At the r²SCAN with independent particles and HSE06's gap, where absorption reaches 1 per μm level, NbLaSr2N4 in P-42_1c, No. 114 shows a photon energy at which the absorption coefficient reaches 1 μm⁻¹ of 2.83 eV.